First-principles data

* monoclinic Cu3 Pt1 Sn4 in #10: LDA volume of the conventional unit cell (8 atoms) 147.8 Å³
* Fe2CrO4 in Imma: r²SCAN+U cell volume V (Z = 4) 301.3 Å³, volume per atom 10.76 Å³
* LiZrRuSn in F-43m: r2SCAN unit-cell volume 269.4 Å³, number of atoms in the cell 16
* ZrCoNiZn in F-43m: optB88-vdW unit-cell volume 222.8 Å³, number of atoms in the cell 16, volume per atom 13.92 Å³
* InSbSTe2 in C2/m: LDA volume of the unit cell (Z = 4) 556.4 Å³
* tetragonal Br2 Cd1 Cl1 Cs1 in #123: PBEsol cell volume 156.2 Å³, number of atoms in the cell 5
* trigonal F6 Mo1 Tl2 in #164: r²SCAN+U conventional cell volume (Z = 1) 150.3 Å³
* monoclinic Al1 As3 Ga1 In2 N1 in #8: PBEsol cell volume V 344.3 Å³, number of atoms in the cell 16, volume per atom 21.52 Å³
* monoclinic Cu2 In1 O4 Y1 in #10: PBEsol unit cell volume 115.5 Å³, number of atoms in the cell 8
* tetragonal Ga1 O4 V1 in #88: r2SCAN unit-cell volume 289.6 Å³, number of atoms in the cell 24, volume per atom 12.07 Å³
* SiIn in F-43m: PBE unit cell volume 227.1 Å³, number of atoms in the cell 8, volume per atom 28.39 Å³
* TlLa2BiO7 in P4122: r2SCAN unit cell volume (Z = 4) 671.4 Å³
* A15 V3Co: r²SCAN+rVV10 unit-cell volume 97.55 Å³, number of formula units Z 2
* hexagonal In1 Ni3 Sn2 in #191: PBEsol conventional cell volume (Z = 1) 100.7 Å³, volume per atom 16.78 Å³
* rhombohedral Au4 Sb1 Sn1 in #146: r2SCAN volume of the unit cell (hexagonal axes, Z = 3) 375.0 Å³, volume per atom 20.83 Å³
* monoclinic Ca2 Hf1 P2 Sb2 Zr1 in #10: PBEsol conventional cell volume 190.6 Å³, number of atoms in the cell 8, volume per atom 23.82 Å³
* tetragonal Ir1 Nb1 Ta2 in #123: vdW-DF-cx cell volume V (4 atoms) 66.51 Å³
* orthorhombic As2 Ga3 P1 in #44: PET-MAD-S 1.6 (machine-learned potential) unit cell volume (Z = 2) 263.1 Å³, volume per atom 21.92 Å³
* orthorhombic As1 Cd1 Ge1 P1 in #24: r2SCAN volume of the conventional unit cell 381.0 Å³, number of formula units Z 4, volume per atom 23.81 Å³
* AgInCdSiSe4 in I-4: PBE0 cell volume V 462.2 Å³, number of atoms in the cell 16
* rocksalt BaS in #225: PBEsol volume of the conventional unit cell 257.5 Å³, number of formula units Z 4
* beta-CuCl: r²SCAN+D3(BJ) volume of the conventional unit cell (Z = 2) 75.30 Å³, volume per atom 18.82 Å³
* SrAg5Zn7 in Imm2: r2SCAN conventional cell volume (Z = 2) 462.5 Å³
* monoclinic Al1 Bi1 Ga1 Sb1 in #9: PET-MAD-S 1.6 (machine-learned potential) unit cell volume 490.8 Å³, number of atoms in the cell 16
* monoclinic C1 In2 in #10: r2SCAN conventional cell volume 1022 Å³, number of formula units Z 16
* In2GeSTe2 in I4mm: MACE-MPA-0 (machine-learned potential) volume of the unit cell 334.4 Å³, number of atoms in the cell 12
* Tl2PbPuS4 in P2/m: r²SCAN+rVV10 unit cell volume (Z = 1) 216.1 Å³
* orthorhombic Hf1 O2 in #61: PET-OMat-S (machine-learned potential) unit cell volume 316.7 Å³, number of atoms in the cell 24
* Zr3S in I-4: PBEsol unit cell volume (32 atoms) 600.0 Å³, volume per atom 18.75 Å³
* Eu4MgSi2N6 in Fddd: PBE+U conventional cell volume (104 atoms) 1610 Å³, volume per atom 15.48 Å³
* monoclinic Li2 S2 Si1 Te2 Zn1 in #5: WC cell volume 371.3 Å³, number of formula units Z 2, volume per atom 23.21 Å³
* triclinic B1 C3 N3 Sr2 in #2: r2SCAN unit cell volume 297.0 Å³, number of atoms in the cell 18